First-principles data

Ni2Cu5 in R-3m / PET-OMat-S (machine-learned potential) / cell volume (hexagonal axes) 239.8 Å³ / number of atoms in the cell 21
monoclinic Ga4SnS7 in Pc, no. 7 / r²SCAN / cell volume 564.0 Å³ / number of formula units Z 2
orthorhombic ScPbSe3 in Cmc2_1, no. 36 / rev-vdW-DF2 / cell volume (20 atoms) 535.8 Å³
monoclinic Mn2VPO7 in Cm, no. 8 / PBE / cell volume 266.4 Å³ / number of atoms in the cell 22